We ran r2SCAN+rVV10 on monoclinic CsHfSe2F (P2_1/m) and found that its theoretical minimum direct band gap is 1.77 eV and its theoretical E_g (with SOC) is 1.68 eV. We ran r2SCAN+SOC on a neutral La vacancy (next to 2 Au and 5 Pt) in La4Pt3Au (Pmm2) (32-atom cell) and found that its DOS near E_F (about ±0.4 eV) is 0.710 states/eV per atom. When orthorhombic YScSb2 (Pmmn) is calculated with r2SCAN+rVV10, the avg. Bader charge (Y) is 1.72 e, the avg. Bader charge (Sc) is 1.60 e and the avg. Bader charge (Sb) is -1.66 e. When monoclinic Na2LiRhO4 (P2/m) is calculated with r2SCAN, the E_f is -1.47 eV/atom. When orthorhombic YCuZn2 (Cmcm) is calculated with r2SCAN, the volume-normalised absorption cross-section of a small spherical particle in water over 400–700 nm is 15 μm²/μm³ and the volume-normalised absorption cross-section of a small spherical particle in water over 700–1350 nm is 6.2 μm²/μm³. When monoclinic Ba3CrZr2O9 (C2/m) is calculated with r2SCAN+U, the d_NN(Cr–O) is 1.92 Å, the d_NN(Zr–O) is 2.08 Å and the d_NN(Ba–O) is 2.84 Å. When monoclinic Rb5NpS6 (C2/m) is calculated with r2SCAN shifted to the HSE06 gap with spin–orbit coupling, the theoretical absorption onset energy minus bandgap is 0.04 eV, the E_onset (direct absorption, α = 10/μm) is 2.39 eV, the α_direct at λ = 589 nm is 0.35 per μm and the theoretical maximum power conversion efficiency of a 0.5 μm thick solar cell from direct absorption is 24.2 %. When monoclinic Pd8Pt2Al (C2/m) is calculated with r2SCAN, the unscreened Drude plasma frequency ħω_p is 4.12 eV, the lowest bare plasma energy over all polarisations is 3.80 eV, the Q_LSP (−ε′/ε″) at 633 nm is 0.85, the fraction of incident sunlight absorbed by an opaque specimen is 26 %, the visible light transmission (VLT) through a 10 nm film is 22 % and the width of the photon-energy range with hyperbolic dispersion is 0.00 eV. We ran r2SCAN on monoclinic silver zinc phosphate (P2_1/c) and found that its E_f is -1.80 eV/atom. When vuagnatite (CaAlSiO4(OH)) (temp. 600 K) is calculated with r2SCAN, the cubic anharmonic force as a percentage of the harmonic force at classical thermal displacements is 19, the % of heat-carrying phonon scattering from 4ph processes is 8 and the wave-like tunneling share of κ_L in percent is 23. When monoclinic Au3SnP7 (P2_1/m) (temp. 600 K) is calculated with r2SCAN, the phonon frequency at 50% of cumulative κ_lat (grain size 100 nm) is 39 cm^-1 and the phonon frequency at 90% of cumulative κ_lat (grain size 100 nm) is 275 cm^-1. When tetragonal Zr2Cu2GeSiAs2 (P-4m2) is calculated with PBEsol, the DOS near E_F (about ±0.2 eV) is 0.164 states/eV per atom, the polycrystalline shear modulus in the Voigt-Reuss-Hill approximation is 82.23 GPa, the E_Hill is 205.3 GPa, the second-order elastic constant C11 is 251.8 GPa, the second-order elastic constant C12 is 86.05 GPa and the second-order elastic constant C13 is 91.33 GPa.